Simulation summary

We ran r²SCAN on a chemically disordered alloy of Pd1−xRhx (x = 0.254) [Fm-3m] and found that its energy of mixing is 45.3 meV atom⁻¹, its ΔH_mix/[x(1 − x)] is 0.239 eV per shared site, its total spin moment per atom is 0.67 μ_B/atom, its density is 11.85 g cm⁻³ and its relative volume deviation from Vegard's law is 0.9 %.
We ran r²SCAN on a random alloy of HfO1.958Se0.042 [P21/c] and found that its energy of mixing is 40.9 meV atom⁻¹, its ΔH_mix/[x(1 − x)] is 3.004 eV per shared site, its density is 10.14 g cm⁻³ and its relative volume deviation from Vegard's law is -0.8 %.
We ran r²SCAN on a chemically disordered alloy of Cu1.083Ag1.917PSe4 [Pmn21] and found that its energy of mixing is 11.2 meV atom⁻¹, its ΔH_mix/[x(1 − x)] is 0.130 eV per shared site, its density is 5.64 g cm⁻³ and its relative volume deviation from Vegard's law is 0.2 %.
We ran r²SCAN on a chemically disordered alloy of (LaxGd1−x)2O3 (x = 0.75) [P-3m1] and found that its energy of mixing is 9.5 meV atom⁻¹, its ΔH_mix/[x(1 − x)] is 0.127 eV per shared site, its density is 7.01 g cm⁻³ and its relative volume deviation from Vegard's law is 0.2 %.
We ran r²SCAN+U on a chemically disordered alloy of GdTixCr1−xO3 (x = 0.5) [Pnma] and found that its energy of mixing is 5.3 meV atom⁻¹, its ΔH_mix/[x(1 − x)] is 0.106 eV per shared site, its total spin moment per atom is 1.00 μ_B/atom, its density is 7.34 g cm⁻³ and its relative volume deviation from Vegard's law is 0.2 %.
We ran r²SCAN+U on a random alloy of Lu0.125Y0.875VO3 [Pnma] and found that its energy of mixing is 0.6 meV atom⁻¹, its ΔH_mix/[x(1 − x)] is 0.028 eV per shared site, its total spin moment per atom is 0.40 μ_B/atom, its density is 5.87 g cm⁻³ and its relative volume deviation from Vegard's law is 0.0 %.
We ran r²SCAN on a chemically disordered alloy of CaxTm1−xNi2Ge2 (x = 0.5) [I4/mmm] and found that its energy of mixing is 4.4 meV atom⁻¹, its ΔH_mix/[x(1 − x)] is 0.088 eV per shared site, its density is 7.66 g cm⁻³ and its relative volume deviation from Vegard's law is -0.1 %.
When a random alloy of YMgAl0.238In0.762 [P-62m] is calculated with r²SCAN, the energy of mixing is 1.8 meV atom⁻¹, the ΔH_mix/[x(1 − x)] is 0.031 eV per shared site, the density is 4.58 g cm⁻³ and the relative volume deviation from Vegard's law is 0.1 %.
We ran r²SCAN+rVV10 on a chemically disordered alloy of Pt(Se1−xSx)2 (x = 0.257) [P-3m1] and found that its energy of mixing is 5.9 meV atom⁻¹, its ΔH_mix/[x(1 − x)] is 0.046 eV per shared site, its density is 8.79 g cm⁻³ and its relative volume deviation from Vegard's law is 1.0 %.
When a random alloy of Cu0.875Ag0.125GaSe2 [I-42d] is calculated with r²SCAN, the energy of mixing is 4.7 meV atom⁻¹, the ΔH_mix/[x(1 − x)] is 0.171 eV per shared site, the density is 5.55 g cm⁻³ and the relative volume deviation from Vegard's law is 0.0 %.
When a chemically disordered alloy of HgxTi1−xSe (x = 0.733) [F-43m] is calculated with r²SCAN+rVV10 (remark: The cell didn't keep the structure that is given, since its atoms moved up to 1.5 Å from their sites, so its values are those of a distorted form), the energy of mixing is -26.7 meV atom⁻¹, the ΔH_mix/[x(1 − x)] is -0.274 eV per shared site, the total spin moment per atom is 0.18 μ_B/atom, the density is 7.14 g cm⁻³ and the relative volume deviation from Vegard's law is -0.8 %.
When a chemically disordered alloy of GdVxFe1−xO3 (x = 0.25) [Pnma] is calculated with r²SCAN+U, the energy of mixing is 2.4 meV atom⁻¹, the ΔH_mix/[x(1 − x)] is 0.063 eV per shared site, the total spin moment per atom is 0.00 μ_B/atom, the density is 7.48 g cm⁻³ and the relative volume deviation from Vegard's law is 0.0 %.
We ran r²SCAN on a chemically disordered alloy of YxSc1−xVO4 (x = 0.75) [I41/a] and found that its energy of mixing is 7.3 meV atom⁻¹, its ΔH_mix/[x(1 − x)] is 0.232 eV per shared site, its density is 4.66 g cm⁻³ and its relative volume deviation from Vegard's law is 0.1 %.
We ran r²SCAN on a random alloy of Ag1.267Cu0.733ZnSnS4 [I-42m] and found that its energy of mixing is 8.7 meV atom⁻¹, its ΔH_mix/[x(1 − x)] is 0.150 eV per shared site, its density is 4.74 g cm⁻³ and its relative volume deviation from Vegard's law is -0.2 %.